HSE06 run on Al₂GeTe (space group I4̄2d) finished: theoretical Eg = 1.63 eV
r²SCAN run on α-LiBi finished: reflectance at 450 nm = 69 %, reflectance at 550 nm = 66 %, reflectance at 633 nm = 83 %, reflectance at 650 nm = 86 %
r²SCAN run on vanadium silicide (V₁₇Si₄₀) (space group P1) (remark: the magnetic order is undecided) finished: magnetic moment = 0.03 μ_B/atom
r2SCAN+U run on Co₂GeO₃ (space group P1̄), at 300 K finished: ω at 50% κph accumulation = 51 1/cm, ω at 90% κph accumulation = 152 1/cm
HSE06 run on wurtzite gallium mononitride, Ptᵢ diffusion, q = 0 (remark: this method missed its lab check) finished: Em in the (0 0 1) plane = 1.16 eV
r²SCAN run on intermetallic Sr₂PdAl₆ (space group P3̄m1) finished: unscreened free-electron (Drude) plasma energy = 4.19 eV, lowest plasmon excitation energy = 13.13 eV, plasmonic figure of merit −ε′/ε″ at 633 nm = 0.42, solar absorptance αs (opaque) = 35 %, VLT (10 nm film) = 26 %, spectral width of the indefinite-permittivity range = 0.00 eV
HSE06 with r2SCAN's spin-orbit shift run on cadmium iodide/platinum dioxide heterobilayer finished: theoretical Eg(PtO₂) = 3.43 eV, theoretical Eg(CdI₂) = 3.12 eV
GAM run on Cd₂SeTe (space group P3m1) finished: lowest zone-centre optic mode frequency (negative when imaginary) = 14.05 1/cm
r2SCAN with HSE06 band edges run on La₂Cu₂O₂TeS (space group P4mm), nitrogen dopant on a sulfur site (remark: further charges may be stable) finished: acceptor ionization energy (0/-) = 0.41 eV, (0/-) charge transition level below the CBM = 1.89 eV
r2SCAN+rVV10 run on NiN2O2F4 (space group C2/m) finished: bulk modulus K = 43 GPa
PET-OMat-S (machine-learned potential) run on indium aluminum gallium nitride (In₃Al₂GaN₆) (space group C2/m) finished: lowest zone-centre optic mode frequency (negative when imaginary) = 122.6 1/cm
r²SCAN run on GeSiO4 (space group I-4) finished: rms thermal displacement of Ge atoms parallel to c at 298 K = 0.088 angstrom, rms displacement of Ge perpendicular to c at 298 K = 0.087 angstrom, rms thermal displacement of Si atoms parallel to c at 298 K = 0.087 angstrom, rms displacement of Si perpendicular to c at 298 K = 0.088 angstrom, rms thermal displacement of O atoms parallel to c at 298 K = 0.123 angstrom, rms displacement of O perpendicular to c at 298 K = 0.110 angstrom
r²SCAN run on alpha-hafnium oxyphosphate finished: elastic constant C46 = 1.3 GPa
r²SCAN run on intermetallic La₂MgGa₇ (space group P4̄m2) finished: ε2^inter(3 eV) = 19, ε2^inter(5 eV) = 7.3
r2SCAN + SOC run on Sc4Mg3Co (space group P4/mmm) finished: net spin magnetization = 0.06 T
r²SCAN run on CrPt4CuGa2 (space group P4/mmm) finished: shear modulus G = 68.4 GPa, elastic modulus = 185 GPa, Poisson's ratio ν = 0.35, density = 15 g/cm³, K = 204 GPa, A^U = 0.72